Within r2SCAN+rVV10, BaSrBiF2 (I4mm) is found to have a permittivity at 633 nm (ε1) of 0.62 and a permittivity at 633 nm (ε2) of 0.39.
Within r²SCAN, Sc2C (P-3m1) is found to have a permittivity at 633 nm (ε1) of 4.4 and a permittivity at 633 nm (ε2) of 8.4.
YZnAlGe2 (P3m1) was studied in r²SCAN, where its permittivity at 633 nm (ε1) equals 9.9 and its permittivity at 633 nm (ε2) equals 16.
PdPtCuZn (F-43m) was studied in r²SCAN, where its permittivity at 633 nm (ε1) equals -7.3 and its permittivity at 633 nm (ε2) equals 19.
CuAu5Zn6 (Immm) was studied in r²SCAN, where its permittivity at 633 nm (ε1) equals -12 and its permittivity at 633 nm (ε2) equals 10.
FeCoP2 (P21/m) was studied in r²SCAN, where its permittivity at 633 nm (ε1) equals 11 and its permittivity at 633 nm (ε2) equals 20.
Within r²SCAN, Y3NiAl5 (P-62m) is found to have a permittivity at 633 nm (ε1) of -0.44 and a permittivity at 633 nm (ε2) of 24.
Zr3IrPd (Cmcm) was studied in r²SCAN, where its permittivity at 633 nm (ε1) equals -7.2 and its permittivity at 633 nm (ε2) equals 20.
La8As4PSe3 (R-3m) was studied in r2SCAN+rVV10, where its permittivity at 633 nm (ε1) equals 8.1 and its permittivity at 633 nm (ε2) equals 3.1.
LaYAu2Ga2 (P-3m1) was studied in r²SCAN, where its permittivity at 633 nm (ε1) equals -1.7 and its permittivity at 633 nm (ε2) equals 16.
Within r²SCAN, NiCu3 (P63/mmc) is found to have a permittivity at 633 nm (ε1) of -9.6 and a permittivity at 633 nm (ε2) of 20.
TiTaCrRh (F-43m) was studied in r²SCAN, where its permittivity at 633 nm (ε1) equals 17 and its permittivity at 633 nm (ε2) equals 43.
Cu2PS3 (Imm2) was studied in r²SCAN, where its permittivity at 633 nm (ε1) equals 6.3 and its permittivity at 633 nm (ε2) equals 1.7.
Within r²SCAN, Sr2Ir3ZnSi4 (P-4m2) is found to have a permittivity at 633 nm (ε1) of -10 and a permittivity at 633 nm (ε2) of 11.
Within r²SCAN, Cu (P6/mmm) is found to have a permittivity at 633 nm (ε1) of -11 and a permittivity at 633 nm (ε2) of 13.
LiIn2PaTe4 (P2/m) was studied in r2SCAN+rVV10, where its permittivity at 633 nm (ε1) equals 16 and its permittivity at 633 nm (ε2) equals 11.